Q: What does r2SCAN+rVV10 give for Pt2SeBr2 (space group No. 15)?
A: The unit cell volume is 481.0 Å³, the number of formula units Z is 4 and the volume per atom is 24.05 Å³.

Task: estimate the PBE result for CuCrAsCl (space group No. 160).
Answer: cell volume V (hexagonal axes, 12 atoms) 229.3 Å³

Q: What does PBEsol give for IrCu2 (space group P-3m1)?
A: The unit-cell volume is 37.42 Å³, the number of atoms in the cell is 3 and the volume per atom is 12.47 Å³.

Q: What does PBEsol give for RbLiMgSe2 (space group I-4m2)?
A: The unit cell volume is 255.4 Å³ and the number of formula units Z is 2.

Task: estimate the PBEsol result for BaMn2O3 (space group No. 71).
Answer: unit cell volume (Z = 2) 160.0 Å³ and volume per atom 13.33 Å³

Task: estimate the PET-OMat-S+D3(BJ) (machine-learned potential) result for LaTaO4 (space group P2/c).
Answer: unit cell volume 165.2 Å³ and number of atoms in the cell 12

Q: What does PBEsol give for Zn2TeSe (space group No. 8)?
A: The conventional cell volume is 477.6 Å³ and the number of formula units Z is 4.

Q: What does HSE06 give for pyrochlore La2Sn2O7?
A: The volume of the conventional unit cell (Z = 8) is 1225 Å³.

Q: What does PBE give for CdHgSTe (space group No. 156)?
A: The unit-cell volume (4 atoms) is 127.2 Å³.

Task: estimate the revPBE result for Cr (space group Im-3m).
Answer: volume of the conventional unit cell (2 atoms) 24.22 Å³

Task: estimate the r2SCAN result for Mg6N2Te3 (space group No. 139).
Answer: cell volume (22 atoms) 429.7 Å³

Q: What does r2SCAN give for Ta2O5 (space group No. 191)?
A: The unit cell volume is 145.0 Å³ and the number of formula units Z is 1.

Q: What does r2SCAN give for SrRu2GeAs (space group No. 107)?
A: The cell volume V is 192.2 Å³ and the number of atoms in the cell is 10.

Q: What does r2SCAN+D3(BJ) give for C6H11NO5 (space group P1)?
A: The unit-cell volume (Z = 1) is 182.1 Å³.

Q: What does rev-vdW-DF2 give for fcc Mo?
A: The volume of the conventional unit cell is 63.08 Å³, the number of atoms in the cell is 4 and the volume per atom is 15.77 Å³.

Task: estimate the LAK result for In4GaP3Sb2 (space group R3m).
Answer: volume of the unit cell (hexagonal axes) 889.2 Å³ and number of formula units Z 3

Task: estimate the MACE-MPA-0 (machine-learned potential) result for BiInO3 (space group No. 62).
Answer: cell volume 283.8 Å³, number of atoms in the cell 20 and volume per atom 14.19 Å³

Task: estimate the PBEsol result for Pb3HfZrTiO9 (space group No. 156).
Answer: unit cell volume 203.5 Å³ and number of formula units Z 1

Task: estimate the HSE06+D3(BJ) result for ZrSnS2Te2 (space group No. 156).
Answer: conventional cell volume (Z = 1) 151.5 Å³

Q: What does r2SCAN give for Na6ZnO4 (space group No. 186)?
A: The volume of the unit cell is 285.1 Å³ and the number of atoms in the cell is 22.

Q: What does r2SCAN give for MgAl2O4 spinel (space group Fd-3m)?
A: The unit-cell volume is 532.8 Å³, the number of formula units Z is 8 and the volume per atom is 9.514 Å³.

Q: What does r2SCAN give for Cs3F2Cl (space group P-3m1)?
A: The unit cell volume is 189.2 Å³, the number of formula units Z is 1 and the volume per atom is 31.54 Å³.

Q: What does LDA give for Al (space group No. 139)?
A: The volume of the conventional unit cell (2 atoms) is 32.88 Å³.

Task: estimate the MS0 result for InGaB2N4 (space group R3m).
Answer: unit cell volume (hexagonal axes) 226.4 Å³ and number of formula units Z 3

Task: estimate the rSCAN result for AlB2-type TaB2 (space group No. 191).
Answer: unit-cell volume 27.33 Å³, number of formula units Z 1 and volume per atom 9.110 Å³

Q: What does r2SCAN give for W4Ni3 (space group No. 191)?
A: The cell volume (7 atoms) is 93.89 Å³ and the volume per atom is 13.41 Å³.

Task: estimate the r2SCAN result for ilmenite CdSnO3.
Answer: unit cell volume (hexagonal axes, 30 atoms) 393.3 Å³ and volume per atom 13.11 Å³

Q: What does r2SCAN give for Y3Ni3Ga (space group Cmcm)?
A: The cell volume (28 atoms) is 529.2 Å³.

Q: What does PET-MAD-S 1.6 (machine-learned potential) give for BeTe (space group No. 216)?
A: The volume of the unit cell (8 atoms) is 181.3 Å³.

Task: estimate the PBEsol result for cubic K3Bi (space group No. 225).
Answer: unit cell volume 616.6 Å³ and number of atoms in the cell 16

Task: estimate the PBEsol result for W2GaP (space group No. 99).
Answer: conventional cell volume 57.75 Å³ and number of atoms in the cell 4

Q: What does LDA give for CsHgBr3 (space group Pm-3m)?
A: The cell volume (Z = 1) is 163.6 Å³.